At the DFT (LDA) level, ScAlO3 in R3c shows a unit cell volume (hexagonal axes) of 281.6 Å³, a number of atoms in the cell of 30 and a volume per atom of 9.386 Å³.

According to TPSS, ScGa2AlO6 in R3 has a unit cell volume (hexagonal axes, Z = 3) of 300.1 Å³.

At the rev-vdW-DF2 level, Bi2MgTe4 in R-3m shows a unit cell volume (hexagonal axes, Z = 3) of 683.3 Å³ and a volume per atom of 32.54 Å³.

According to DFT-r2SCAN, CsCl-type MgPd has a unit cell volume of 31.39 Å³, a number of formula units Z of 1 and a volume per atom of 15.70 Å³.

At the DFT-r2SCAN level, Y2O3 in P63/mmc shows a unit cell volume of 152.4 Å³ and a number of atoms in the cell of 10.

According to PBEsol+D3(BJ), SnZnTe2 in P63mc has a unit cell volume (Z = 2) of 249.2 Å³ and a volume per atom of 31.15 Å³.

At the PBE+D3 level, La2Zr2O7 pyrochlore shows a unit cell volume of 1258 Å³ and a number of formula units Z of 8.

According to DFT-r2SCAN, Ca3V2O8 in C2/m has a unit cell volume (Z = 2) of 335.1 Å³.

According to DFT-HSE06, LuNi2 Laves phase in Fd-3m has a unit cell volume of 349.6 Å³, a number of atoms in the cell of 24 and a volume per atom of 14.57 Å³.

At the DFT (LDA) level, Ag5In in R32 shows a unit cell volume (hexagonal axes) of 301.1 Å³, a number of atoms in the cell of 18 and a volume per atom of 16.73 Å³.

According to PET-OMat-S (machine-learned potential), CrAu5 in Pmmm has a unit cell volume (Z = 1) of 104.8 Å³.

At the MACE-MPA-0 (machine-learned potential) level, AgAl5 in P1 shows a unit cell volume of 100.4 Å³ and a number of formula units Z of 1.

At the r2SCAN+SOC level, CsRbTlInTe2 in Pm shows a unit cell volume (Z = 2) of 522.6 Å³ and a volume per atom of 43.55 Å³.

At the DFT-r2SCAN level, HfFeNiAl in F-43m shows a unit cell volume of 221.8 Å³, a number of formula units Z of 4 and a volume per atom of 13.86 Å³.

At the DFT-PBEsol level, Ba3RuN3 in P63/m shows a unit cell volume of 308.8 Å³ and a number of formula units Z of 2.

At the AM05 level, GdMnO3 in Pnma shows a unit cell volume (Z = 4) of 224.0 Å³.

According to PET-OMat-S (machine-learned potential), CoIn2TiO6 in P-6m2 has a unit cell volume (10 atoms) of 123.8 Å³ and a volume per atom of 12.38 Å³.

According to SevenNet-0+D3(BJ) (machine-learned potential), LiInBr4 in Cmmm has a unit cell volume (Z = 2) of 337.2 Å³.

According to rVV10, Sn2PtS6 in P-31m has a unit cell volume of 202.9 Å³, a number of atoms in the cell of 9 and a volume per atom of 22.54 Å³.

At the DFT-r2SCAN level, Y2GaIrW2O12 in P21 shows a unit cell volume of 418.0 Å³, a number of formula units Z of 2 and a volume per atom of 11.61 Å³.

According to MACE-MPA-0 (machine-learned potential), BaSrZr2S6 in P-6m2 has a unit cell volume (10 atoms) of 258.8 Å³ and a volume per atom of 25.88 Å³.

At the DFT-PBEsol level, Ba4Zn3Al in Pmm2 shows a unit cell volume of 267.2 Å³ and a number of atoms in the cell of 8.

At the PW91 level, ZrW3N4 in Pm-3m shows a unit cell volume of 86.03 Å³, a number of atoms in the cell of 8 and a volume per atom of 10.75 Å³.

At the r2SCAN+SOC level, Y3PBi2 in P-3m1 shows a unit cell volume of 169.4 Å³, a number of atoms in the cell of 6 and a volume per atom of 28.23 Å³.

At the DFT-r2SCAN level, BiSbCl8 in Pnma shows a unit cell volume (40 atoms) of 1290 Å³.

According to MACE-MPA-0 (machine-learned potential), Cu2HgO3 in C2/m has a unit cell volume (24 atoms) of 298.3 Å³.

According to CHGNet 0.3.0 (machine-learned potential), Sc2Co3Ir3B4 in P6/mmm has a unit cell volume (12 atoms) of 140.5 Å³.

According to DFT-PBEsol, MgCu2SiS3Se in Cm has a unit cell volume of 304.2 Å³ and a number of formula units Z of 2.

At the DFT-r2SCAN level, CdInGaTe4 in I-4 shows a unit cell volume of 480.3 Å³ and a number of formula units Z of 2.

At the MACE-MPA-0 (machine-learned potential) level, Pt4Cu3AgPb8 in P-3m1 shows a unit cell volume of 371.8 Å³, a number of atoms in the cell of 16 and a volume per atom of 23.24 Å³.

At the r2SCAN+rVV10 level, MnCu4P2 in P42/mnm shows a unit cell volume of 185.1 Å³, a number of atoms in the cell of 14 and a volume per atom of 13.22 Å³.

According to DFT-r2SCAN, Fe2CoPt2Ni in P4mm has a unit cell volume of 77.58 Å³ and a number of atoms in the cell of 6.